| compound | space group | system | functional | remark | average electron effective mass [m0] |
|---|---|---|---|---|---|
| InS$_3$Sb | P2$_1$/m | - | MGGAC | - | 0.37 |
| Ge$_2$S$_3$Sn$_2$Te | Pm | - | rev-vdW-DF2 | doubtful | 0.34 |
| C2HgN2Se2 | P21/c | -2% uniaxial strain along [010] | r2SCAN+D3(BJ) | - | 1.03 |
| Mg2RuH6 | Fm-3m | - | DFT (PBEsol) | - | 0.71 |
| F$_6$PbSr | R-3 | on the lattice of BaPbF6 | DFT (PBEsol) | - | 0.65 |
| K$_4$MgO$_{12}$W$_3$ | P-1 | - | DFT (r2SCAN) | - | 1.30 |
| Ba3CoSb2O9 | P63/mmc | - | r2SCAN+U | - | 0.39 |
| BBrO$_3$Pb$_2$ | P321 | - | DFT (r2SCAN) | - | 0.88 |
| Ag$_2$LiPSe$_4$ | I-4 | - | DFT (PBEsol) | - | 0.16 |
| Rb$_2$S$_4$SeTe | P1 | - | hybrid DFT (HSE06) | - | 0.90 |
| C$_{28}$H$_{18}$N$_4$O$_8$Zn$_2$ | P-1 | - | r2SCAN+rVV10 | - | 5.10 |
| C$_{10}$H$_{18}$CaCl$_2$F$_2$N$_2$O$_4$ | P2$_1$ | - | r2SCAN+rVV10 | - | 10.00 |
| La3MoO7 | Cmcm | - | r2SCAN+U | - | 1.20 |
| Li$_5$Mn$_6$O$_{12}$ | P1 | - | r2SCAN+U | - | 5.70 |
| ordered Al$_{0.625}$Ga$_{0.375}$N | C222 | +1.5% uniaxial strain along [100], other dimensions held | DFT (r2SCAN) | - | 0.34 |
| C$_{10}$H$_{16}$N$_2$O$_4$ | P2$_1$/c | - | r2SCAN+rVV10 | - | 2.20 |
| SrCd2O3 | Immm | - | DFT (r2SCAN) | - | 0.23 |
| Mg$_3$MnSe$_4$ | P2/c | - | DFT (r2SCAN) | - | 0.33 |
| FrS$_2$Y | P6$_3$/mmc | - | r2SCAN+rVV10 | - | 0.49 |
| BiCmV$_2$O$_8$ | I-4m2 | - | DFT (r2SCAN) | - | 1.50 |
| As$_4$BeGeHgSi | I-4 | 1 + 1 superlattice | DFT (r2SCAN) | - | 0.23 |
| Ba$_2$MgMo$_4$O$_{22}$Se$_4$ | P1 | - | r2SCAN+U | - | 23.00 |
| FO$_2$PbSc | P4mm | - | DFT (r2SCAN) | - | 0.39 |
| Br$_3$I$_3$Li$_2$Te | Cm | - | optB88-vdW | doubtful | 0.69 |